With r2SCAN, we obtain for LiNbO3-type GeO3Zn (R3c) (remark: signs depend on the cell's orientation) a second-order nonlinear coefficient d31 of 0.76 pm/V, a second-order nonlinear coefficient d22 of 0.40 pm/V and a second-order nonlinear coefficient d33 of -0.17 pm/V.
With PBEsol, we obtain for AsO6P2Tl (P2_1) a V/N of 17 Å³ per atom.